HfTa3Co2 in Fmm2 | r2SCAN | magnetic moment: 0.00 μB per formula unit
Cs2CaPu3O12 in P-1 | r2SCAN | magnetic moment: 2.00 μB per formula unit
Fe(AsF3)2(AsF6)2 in P2_1/c | r2SCAN+U+rVV10 | magnetic moment: 4.00 μB per formula unit
Ba2TiO4 in Cmcm | r2SCAN+rVV10 | magnetic moment: 0.00 μB per formula unit
Ag3PSe4 in I-42m | r2SCAN+rVV10 | magnetic moment: 0.00 μB per formula unit
Mg14FeSn in Amm2 | r2SCAN | magnetic moment: 0.00 μB per formula unit
CoFeN2 in I-42d | r2SCAN | magnetic moment: 0.00 μB per formula unit
Se3S in P3_121 | HSEsol | magnetic moment: 0.00 μB per formula unit
BaSrEuBiO6 in P-1 | r2SCAN | magnetic moment: 6.0 μB per formula unit
CaVSi2O6 in C2/c | r2SCAN+U+rVV10 | magnetic moment: 0.00 μB per formula unit
FeCoB2 in I-4m2 | PBEsol | magnetic moment: 1.50 μB per formula unit
ZrRuF8 in P4/mmm | r2SCAN+rVV10 | magnetic moment: 0.00 μB per formula unit